Calculated properties

r2SCAN predicts that γ-molybdenum monocarbide (No. 187) (temp. 300 K) (remark: metallic, and in good metals electrons carry most of the heat; the lattice part leaves out scattering by electrons, so may be too high) has an electron thermal conductivity ke at 300 K (WF law) of 87 W/(m K), a phononic part of the thermal conductivity for heat flow along the crystallographic a axis of 170 W/(m K), a κL along b of 170 W/(m K) and a lattice part of the thermal conductivity along c of 200 W/(m K).
r2SCAN gives Y2CmN3 (No. 164) an interband ε2 at 0.5 eV of 6.8, an interband ε2 at 0.75 eV of 6.8, an interband ε2 at 1 eV of 5.7, an interband ε2 at 1.25 eV of 5.5, an interband ε2 at 1.5 eV of 6.4 and an interband ε2 at 2 eV of 5.4.
r2SCAN+rVV10 predicts that F16Sn7 (No. 15) has an elastic stiffness C11 of 34.0 GPa, an elastic stiffness C12 of 7.4 GPa, an elastic stiffness C13 of 25.7 GPa, an elastic stiffness C22 of 40.3 GPa, an elastic stiffness C23 of 12.6 GPa and an elastic stiffness C33 of 50.1 GPa.
HSE06 gives Li2LuSe4Y (No. 10) (in the Li2LaYSe4 lattice) a computed band gap of 2.63 eV.